First-principles data

Crystal & Space group & Theory & Remark & Lattice thermal conductivity along the a axis at room temperature from the Boltzmann transport equation with r2SCAN+U [W/mK] & Lattice thermal conductivity along the b axis at room temperature (BTE, r2SCAN+U) [W/mK] & κL along c at room temperature (r2SCAN+U, phonon BTE) [W/mK] & Lattice thermal conductivity along the most conductive direction at room temperature (BTE, r2SCAN+U) [W/mK] & Orientation-averaged κph at room temperature with all elements monoisotopic (Boltzmann transport, r2SCAN with a Hubbard U correction) [W/mK] \\
\hline
double perovskite Ca2FeWO6 & P21/c & r²SCAN+U & without scattering by spins & 4.11 & 3.83 & 4.81 & 4.87 & 4.25 \\
SrV2(PO4)2F2 & P1 & r²SCAN+U & without scattering by spins & 3.40 & 2.75 & 2.80 & 3.45 & 2.92 \\
pyrophanite (MnTiO3) & - & r²SCAN+U & without scattering by spins & 8.68 & 8.68 & 7.23 & 8.68 & 8.21 \\
Ba3CdCo2O6 & C2 & r²SCAN+U & without scattering by spins & 1.22 & 1.40 & 1.39 & 1.40 & 1.34 \\
CaV4O9 & P4/n & r²SCAN+U & without scattering by spins & 10.35 & 10.35 & 4.38 & 10.35 & 8.42 \\